Simulation summary

We ran r²SCAN-L on zinc-blende BeSe (F-43m) (+1.5% biaxial strain in the (001) plane) and found that its energy relative to the unstrained cell is 3.244 meV/atom and its mean in-plane stress, positive in tension is 2.011 GPa.